First-principles data

According to r²SCAN+U, Bi1 Ni1 O6 Po1 (space group #163) has a nearest neighbours (Ni–O) of 2.04 Å, a nearest neighbours (Po–O) of 2.06 Å and a nearest neighbours (Bi–O) of 2.26 Å.
At the r²SCAN level, I1 Ni1 O6 Y1 (space group #149) shows a nearest neighbours (I–O) of 1.88 Å, a nearest neighbours (Ni–O) of 2.04 Å and a nearest neighbours (Y–O) of 2.29 Å.
At the r²SCAN+rVV10 level, In1 Se4 Ta2 (space group #44) shows a nearest neighbours (Ta–Se) of 2.58 Å and a nearest neighbours (In–Se) of 3.09 Å.
According to r²SCAN, Ag2 Ba1 Cr1 S4 (space group #23) has a nearest neighbours (Cr–S) of 2.20 Å, a nearest neighbours (Ag–S) of 2.46 Å and a nearest neighbours (Ba–S) of 3.29 Å.